Calculated properties

Within PET-OMat-S (machine-learned potential), Ir₂Co₈NiRh in C2 is found to have a unit cell volume (Z = 2) of 285.8 Å³.

Within HSE06, ordered Na₀.₂₅Li₀.₇₅Cl in Imm2 is found to have a unit cell volume (16 atoms) of 346.4 Å³.

Sc₂O₂S in P3̄m1 was studied in r²SCAN, where its unit cell volume (Z = 1) equals 67.60 Å³.

CdZn4STe4 in Cm was studied in Stillinger-Weber (force field), where its unit cell volume equals 548.4 Å³ and its number of atoms in the cell equals 20.

Within r²SCAN, ordered Ge₀.₅Sn₀.₅Se₀.₇₅Te₀.₂₅ in P4mm is found to have a unit cell volume of 212.9 Å³, a number of atoms in the cell of 8 and a volume per atom of 26.61 Å³.

Within PBE, InGa₃P₄ in R3m is found to have a unit cell volume (hexagonal axes) of 533.4 Å³ and a number of formula units Z of 3.

Within r²SCAN, LiMnCo₄Si₂ in I4₁/amd is found to have a unit cell volume of 333.4 Å³ and a number of formula units Z of 4.

Cu5MnO4 in Immm was studied in r2SCAN+U, where its unit cell volume (20 atoms) equals 325.6 Å³.